r²SCAN+rVV10 predicts that cuprous aluminum chloride (I-4) has a ρ of 2.76 g/cm³, a decomposition energy (negative if stable) of 7 meV/atom and a cohesive energy (E_coh) of 3.63 eV/atom.